First-principles data

With r2SCAN, we obtain for O₃RhSm in Pnma, #62 a Rh-site Vzz of -3.67 ×10²¹ V/m² and a Rh-site field-gradient asymmetry parameter of 0.66. With r2SCAN, we obtain for NbTi₆Zn in P4/mmm, #123 a Nb-site Vzz of -5.93 ×10²¹ V/m², a Nb-site field-gradient asymmetry parameter of 0.00, an absolute value of the nuclear quadrupole coupling constant of niobium of 45.9 MHz, a highest zero-field quadrupole resonance frequency of the Nb nuclei of 7.65 MHz, a Zn-site Vzz of 1.70 ×10²¹ V/m² and a Zn-site field-gradient asymmetry parameter of 0.00. With r2SCAN, we obtain for CP₂V₅ in Pbam, #55 a C-site Vzz of -1.10 ×10²¹ V/m², a C-site field-gradient asymmetry parameter of 0.49, a P-site Vzz of 2.04 ×10²¹ V/m² and a P-site field-gradient asymmetry parameter of 0.76. Calculations on NbO₆TaV in P3̄1c, #163 with r2SCAN+U yield an O-site Vzz of -2.98 ×10²¹ V/m², an O-site field-gradient asymmetry parameter of 0.71, an absolute value of the nuclear quadrupole coupling constant of oxygen of 1.84 MHz and a highest zero-field quadrupole resonance frequency of the O nuclei of 0.512 MHz. Calculations on CuGa₂GeY₂ in P6̄m2, #187 with r2SCAN yield an Y-site Vzz of 0.49 ×10²¹ V/m², an Y-site field-gradient asymmetry parameter of 0.00, a Cu-site Vzz of 4.39 ×10²¹ V/m², a Cu-site field-gradient asymmetry parameter of 0.00, an absolute value of the nuclear quadrupole coupling constant of copper of 23.3 MHz and a highest zero-field quadrupole resonance frequency of the Cu nuclei of 11.7 MHz. Calculations on AgCa₃Ga₃Sn₂ in P6̄2m, #189 with r2SCAN yield a Ga-site Vzz of -4.23 ×10²¹ V/m², a Ga-site field-gradient asymmetry parameter of 0.19, an absolute value of the nuclear quadrupole coupling constant of gallium of 17.5 MHz, a highest zero-field quadrupole resonance frequency of the Ga nuclei of 8.81 MHz, a Sn-site Vzz of -24.0 ×10²¹ V/m² and a Sn-site field-gradient asymmetry parameter of 0.00. Calculations on Cu₂MoPd₃ in P4/mmm, #123 with r2SCAN yield a Mo-site Vzz of -0.01 ×10²¹ V/m², a Cu-site Vzz of 0.24 ×10²¹ V/m², a Cu-site field-gradient asymmetry parameter of 0.00, an absolute value of the nuclear quadrupole coupling constant of copper of 1.27 MHz and a highest zero-field quadrupole resonance frequency of the Cu nuclei of 0.636 MHz. Calculations on AsCu₂Se₄ in P4̄2m, #111 with r2SCAN yield a Cu-site Vzz of 1.61 ×10²¹ V/m², a Cu-site field-gradient asymmetry parameter of 0.64, an absolute value of the nuclear quadrupole coupling constant of copper of 8.54 MHz, a highest zero-field quadrupole resonance frequency of the Cu nuclei of 4.55 MHz, an As-site Vzz of -2.04 ×10²¹ V/m² and an As-site field-gradient asymmetry parameter of 0.00. Calculations on BrINa in C2/m, #12 with r2SCAN+rVV10 yield a Na-site Vzz of 0.45 ×10²¹ V/m², a Na-site field-gradient asymmetry parameter of 0.02, an absolute value of the nuclear quadrupole coupling constant of sodium of 1.14 MHz, a highest zero-field quadrupole resonance frequency of the Na nuclei of 0.569 MHz, an I-site Vzz of 129 ×10²¹ V/m² and an I-site field-gradient asymmetry parameter of 0.01. Calculations on AsAuLa₂ in Cmcm, #63 with r2SCAN+rVV10 yield an As-site Vzz of -0.59 ×10²¹ V/m², an As-site field-gradient asymmetry parameter of 0.85, an absolute value of the nuclear quadrupole coupling constant of arsenic of 4.44 MHz and a highest zero-field quadrupole resonance frequency of the As nuclei of 2.47 MHz. With r2SCAN+U, we obtain for Ba3Fe2O5Br2 in I213 a Br-site Vzz of -6.57 ×10²¹ V/m², a Br-site field-gradient asymmetry parameter of 0.00, an absolute value of the nuclear quadrupole coupling constant of bromine of 49.0 MHz and a highest zero-field quadrupole resonance frequency of the Br nuclei of 24.5 MHz. With r2SCAN+rVV10, we obtain for Cu2HgSnTe2Se2 in C2 a Te-site Vzz of 36.0 ×10²¹ V/m², a Te-site field-gradient asymmetry parameter of 0.71, a Se-site Vzz of 21.2 ×10²¹ V/m² and a Se-site field-gradient asymmetry parameter of 0.62. Calculations on AlTa2O6 in P42/mnm with r2SCAN yield an Al-site Vzz of -0.91 ×10²¹ V/m², an Al-site field-gradient asymmetry parameter of 0.52, an absolute value of the nuclear quadrupole coupling constant of aluminum of 3.22 MHz, a highest zero-field quadrupole resonance frequency of the Al nuclei of 0.923 MHz, a Ta-site Vzz of -7.26 ×10²¹ V/m² and a Ta-site field-gradient asymmetry parameter of 0.67. Calculations on iron(II) selenate in Pmn2₁, #31 with r2SCAN+U yield a Fe-site Vzz of 17.6 ×10²¹ V/m², a Fe-site field-gradient asymmetry parameter of 0.21, a Se-site Vzz of -5.68 ×10²¹ V/m² and a Se-site field-gradient asymmetry parameter of 0.03. Calculations on Mo₆S₈Sc in R3̄, #148 with r2SCAN yield a Sc-site Vzz of -7.18 ×10²¹ V/m², a Sc-site field-gradient asymmetry parameter of 0.00, an absolute value of the nuclear quadrupole coupling constant of scandium of 38.2 MHz, a highest zero-field quadrupole resonance frequency of the Sc nuclei of 8.19 MHz, a Mo-site Vzz of 4.05 ×10²¹ V/m² and a Mo-site field-gradient asymmetry parameter of 0.40. With r2SCAN+rVV10, we obtain for Sc5MgSb6 in C2/m a Mg-site Vzz of 0.04 ×10²¹ V/m². With r2SCAN+rVV10, we obtain for B₃F₃H₃N₃ in R3̄c, #167 a F-site Vzz of 14.0 ×10²¹ V/m² and a F-site field-gradient asymmetry parameter of 0.47. Calculations on Sc₃Zr₂ in C2/c, #15 with r2SCAN yield a Zr-site Vzz of 5.15 ×10²¹ V/m², a Zr-site field-gradient asymmetry parameter of 0.37, an absolute value of the nuclear quadrupole coupling constant of zirconium of 21.9 MHz and a highest zero-field quadrupole resonance frequency of the Zr nuclei of 6.41 MHz. Calculations on AgF₆MgSr in P4₂nm, #102 with r2SCAN yield a Mg-site Vzz of -1.28 ×10²¹ V/m², a Mg-site field-gradient asymmetry parameter of 0.67, an absolute value of the nuclear quadrupole coupling constant of magnesium of 6.14 MHz and a highest zero-field quadrupole resonance frequency of the Mg nuclei of 1.72 MHz. Calculations on As₂Ba₆PTe in P2₁/c, #14 with r2SCAN+rVV10 yield a Te-site Vzz of 7.61 ×10²¹ V/m² and a Te-site field-gradient asymmetry parameter of 0.78. Calculations on Ca₃InO in Pm3̄m, #221 with r2SCAN yield a Ca-site Vzz of -2.92 ×10²¹ V/m², a Ca-site field-gradient asymmetry parameter of 0.00, an absolute value of the nuclear quadrupole coupling constant of calcium of 2.88 MHz, a highest zero-field quadrupole resonance frequency of the Ca nuclei of 0.617 MHz, an In-site Vzz of 0.00 ×10²¹ V/m² and an O-site Vzz of 0.00 ×10²¹ V/m². With r2SCAN+U, we obtain for Ag₂F₈Mn in C2/m, #12 an Ag-site Vzz of 19.8 ×10²¹ V/m², an Ag-site field-gradient asymmetry parameter of 0.14, a Mn-site Vzz of 2.88 ×10²¹ V/m², a Mn-site field-gradient asymmetry parameter of 0.17, an absolute value of the nuclear quadrupole coupling constant of manganese of 23.0 MHz and a highest zero-field quadrupole resonance frequency of the Mn nuclei of 6.85 MHz. With r2SCAN+rVV10, we obtain for germanium monosulfide in P3m1, #156 a Ge-site Vzz of -10.1 ×10²¹ V/m², a Ge-site field-gradient asymmetry parameter of 0.00, an absolute value of the nuclear quadrupole coupling constant of germanium of 47.9 MHz, a highest zero-field quadrupole resonance frequency of the Ge nuclei of 7.98 MHz, a S-site Vzz of -3.62 ×10²¹ V/m² and a S-site field-gradient asymmetry parameter of 0.00. Calculations on In₂S₆Ta₂Ti in C2/m, #12 with r2SCAN yield an In-site Vzz of -21.7 ×10²¹ V/m², an In-site field-gradient asymmetry parameter of 0.43, an absolute value of the nuclear quadrupole coupling constant of indium of 406 MHz, a highest zero-field quadrupole resonance frequency of the In nuclei of 66.6 MHz, a Ti-site Vzz of -2.22 ×10²¹ V/m² and a Ti-site field-gradient asymmetry parameter of 0.89.